We ran GGA-PBEsol on CsCl-type YAu and found that its unit cell volume (2 atoms) is 44.72 Å³.